Computed values

DFT (r2SCAN) gives Sc2CoIrGa4 (Amm2) a density of 8.01 g/cm³.
r2SCAN+rVV10 gives glassy germanium-phosphorus-tellurium (39 at.% Ge, 5 at.% P and 56 at.% Te) (remark: a learned potential made the glass) a density of 5.39 g/cm³.
When LaBO3 (P21/m) is measured, the density is 5.06 g/cm³ (high-temperature monoclinic, directly measured density). DFT (r2SCAN) predicts that H-LaBO3 (P21/m) has a density of 5.11 g/cm³, an energy above competing phases of 16 meV/atom and a cohesive energy of 7.06 eV/atom.
DFT (r2SCAN) gives RbSiO (I4/mmm, tetragonal) a density of 2.741 g/cm³, a mean distance to the nearest neighbour of 2.044 Å, a lattice constant a of 4.153 Å, a lattice constant c of 18.20 Å and a mean distance from the Si site to its 2 nearest neighbours of 2.153 Å.
DFT (r2SCAN) gives Nb3Mo2C (C2/m, monoclinic) a density of 8.81 g/cm³, an energy above competing phases of 44 meV/atom, a cohesive energy of 6.67 eV/atom and a states at Fermi level of 0.49 per eV per atom.
DFT (r2SCAN) predicts that TiNiZn2 (I4/mmm) has a density of 7.35 g/cm³.
DFT (r2SCAN) predicts that SrCaZn2 (Pmc21, orthorhombic) has a density of 3.70 g/cm³, an energy above competing phases of 20 meV/atom, a cohesive energy of 1.92 eV/atom and a states at Fermi level of 0.71 per eV per atom.
r2SCAN+rVV10 gives glassy Zn-Ge-In-O (cation ratio Zn:Ge:In = 67:25:8) (remark: a learned potential made the glass) a density of 5.25 g/cm³.
SCAN gives Li3Mg2Zn2NbS8 (P-4, tetragonal) a density of 2.69 g/cm³.
DFT (r2SCAN) predicts that Cu3Au4Al7O14 (R-3m, rhombohedral) has a density of 7.77 g/cm³, an energy above competing phases of 72 meV/atom and a cohesive energy of 5.39 eV/atom.
DFT (r2SCAN) predicts that amorphous iron-boron (86 at.% Fe and 14 at.% B) (remark: a learned potential made the glass) has a density of 7.45 g/cm³.
DFT (r2SCAN) gives ZrMoC2 (P63/mmc, hexagonal) a density of 7.68 g/cm³, a cohesive energy of 7.23 eV/atom and a states at Fermi level of 0.03 per eV per atom.
r2SCAN+rVV10 gives glassy Bi-Pb-Si-O (cation ratio Bi:Pb:Si = 55:27:18) (remark: a learned potential made the glass) a density of 7.617 g/cm³, a Young's modulus of 41.257 GPa, a mean coordination of the cations of 4.658, a mean bond length of 2.198 Å and a formation energy of -1.663 eV/atom.
r2SCAN+D3(BJ) predicts that PN2Cl5 (P1, triclinic) has a density of 1.890 g/cm³, a mean distance to the nearest neighbour of 1.821 Å, a lattice constant a of 5.872 Å, a lattice constant b of 6.014 Å, a lattice constant c of 6.334 Å and a mean distance from the Cl site to its first shell of neighbours of 2.069 Å.
vdW-DF-cx predicts that Y3Te2S (P-3m1) has a density of 5.97 g/cm³, an energy above competing phases of 59 meV/atom and a states at Fermi level of 0.71 per eV per atom.
r2SCAN+U gives KMoO2 (R-3m, rhombohedral) a density of 5.03 g/cm³.